* Ce2ReAl3 [P63/mmc]: r2SCAN plasma frequency 1.77 eV, Fermi velocity v_F (rms) 1.94 ×10⁵ m/s, ρλ 34.8 ×10⁻¹⁶ Ω m², smallest intraband plasma frequency 1.46 eV, plasma frequency along the direction where it is highest 1.90 eV, electrical resistivity times electron mean free path (ρ·λ) for transport along the best axis 30.3 ×10⁻¹⁶ Ω m²
* Ti4WC4 [I4/m]: r2SCAN bulk modulus 237 GPa
* CuTi2O2(PO4)2 [P21/c]: r2SCAN+U shortest P–O bond length 1.53 Å, shortest Ti–O bond length 1.76 Å, shortest Cu–O bond length 1.96 Å
* Al0.75Ga0.25P0.6875Sb0.3125/AlP1−xSbx (x = 0.1875) on GaAs(001): HSE06 with spin–orbit coupling valence band offset (first layer relative to the second layer) 0.349 eV, calculated E_g(first layer) 1.488 eV, calculated E_g(second layer) 1.522 eV